DFT results

At the DFT (r2SCAN) level, BaGeF₆ in R-3 shows a linear pressure coefficient of E_g of 131 meV/GPa, a theoretical change in band gap per unit volumetric strain of -5.73 eV, a theoretical a_V (lowest direct gap) of -5.73 eV and a bulk modulus −V(∂P/∂V) of 43.8 GPa.
At the DFT (r2SCAN) level, CaBe₂N₂ in I4/mcm shows a linear pressure coefficient of E_g of 25.3 meV/GPa, a theoretical change in band gap per unit volumetric strain of -2.51 eV, a theoretical a_V (lowest direct gap) of -2.87 eV and a bulk modulus −V(∂P/∂V) of 99.2 GPa.
At the DFT (r2SCAN) level, CuAlGe₂S₆ in C2/c shows a linear pressure coefficient of E_g of 63.6 meV/GPa, a theoretical change in band gap per unit volumetric strain of -1.61 eV and a bulk modulus −V(∂P/∂V) of 25.3 GPa.
According to r²SCAN+rVV10, Ag₂MgGeTe₄ in I-42m has a linear pressure coefficient of E_g of 41.6 meV/GPa, a theoretical change in band gap per unit volumetric strain of -1.87 eV, a theoretical a_V (lowest direct gap) of -1.87 eV and a bulk modulus −V(∂P/∂V) of 45.0 GPa.
At the r²SCAN+rVV10 level, C6H12Li2O12S2 in P-1 shows a linear pressure coefficient of E_g of -3.5 meV/GPa, a theoretical change in band gap per unit volumetric strain of 0.10 eV, a theoretical a_V (lowest direct gap) of -0.13 eV and a bulk modulus −V(∂P/∂V) of 26.8 GPa.
According to r²SCAN+U, CaLaFeSbO6 in P1 has a linear pressure coefficient of E_g of 11.8 meV/GPa, a theoretical change in band gap per unit volumetric strain of -1.73 eV, a theoretical a_V (lowest direct gap) of -1.73 eV, a logarithmic derivative of the magnetic moment with respect to volume of 0.03 and a bulk modulus −V(∂P/∂V) of 146 GPa.
At the r²SCAN+rVV10 level, C₁₈H₈B₂N₄O₄ in P-1 shows a linear pressure coefficient of E_g of -59.2 meV/GPa, a theoretical change in band gap per unit volumetric strain of 0.70 eV, a theoretical a_V (lowest direct gap) of -0.03 eV and a bulk modulus −V(∂P/∂V) of 11.8 GPa.
At the r²SCAN+U level, AgMgCo₂F₈ in Amm2 shows a linear pressure coefficient of E_g of 7.7 meV/GPa, a theoretical change in band gap per unit volumetric strain of -0.82 eV, a theoretical a_V (lowest direct gap) of -0.97 eV, a logarithmic derivative of the magnetic moment with respect to volume of 0.03 and a bulk modulus −V(∂P/∂V) of 107 GPa.
According to r²SCAN+rVV10, SbBO₃ in P-1 has a linear pressure coefficient of E_g of -136 meV/GPa, a theoretical change in band gap per unit volumetric strain of 3.72 eV, a theoretical a_V (lowest direct gap) of 4.96 eV and a bulk modulus −V(∂P/∂V) of 27.3 GPa.
According to DFT (r2SCAN), Ag₃AsS₄ in I-42m has a linear pressure coefficient of E_g of 30.4 meV/GPa, a theoretical change in band gap per unit volumetric strain of -1.74 eV, a theoretical a_V (lowest direct gap) of -1.10 eV and a bulk modulus −V(∂P/∂V) of 57.2 GPa.
At the DFT (r2SCAN) level, BaCuScS3 in Cmcm shows a linear pressure coefficient of E_g of -12.4 meV/GPa, a theoretical change in band gap per unit volumetric strain of 0.80 eV, a theoretical a_V (lowest direct gap) of 0.07 eV and a bulk modulus −V(∂P/∂V) of 64.7 GPa.
According to r²SCAN+U, Fe2CrO5 in C2/c has a linear pressure coefficient of E_g of -1.1 meV/GPa, a theoretical change in band gap per unit volumetric strain of 0.23 eV, a theoretical a_V (lowest direct gap) of 0.59 eV, a logarithmic derivative of the magnetic moment with respect to volume of 0.21 and a bulk modulus −V(∂P/∂V) of 202 GPa.
At the r²SCAN+U level, MnFeV₄O₁₂ in C2 shows a linear pressure coefficient of E_g of -37.2 meV/GPa, a theoretical change in band gap per unit volumetric strain of 2.14 eV, a theoretical a_V (lowest direct gap) of 1.39 eV, a logarithmic derivative of the magnetic moment with respect to volume of -0.07 and a bulk modulus −V(∂P/∂V) of 57.6 GPa.
According to r²SCAN+U, 2H delafossite AgCoO₂ has a linear pressure coefficient of E_g of 1.1 meV/GPa, a theoretical change in band gap per unit volumetric strain of -0.21 eV, a theoretical a_V (lowest direct gap) of -0.86 eV and a bulk modulus −V(∂P/∂V) of 185 GPa.
According to DFT (r2SCAN), BaZn₂Ti₂O₇ in Imm2 has a linear pressure coefficient of E_g of 10.9 meV/GPa, a theoretical change in band gap per unit volumetric strain of -0.94 eV and a bulk modulus −V(∂P/∂V) of 85.9 GPa.
At the r²SCAN+rVV10 level, AuS in C2/m shows a linear pressure coefficient of E_g of -84.5 meV/GPa, a theoretical change in band gap per unit volumetric strain of 2.77 eV, a theoretical a_V (lowest direct gap) of 0.26 eV and a bulk modulus −V(∂P/∂V) of 32.8 GPa.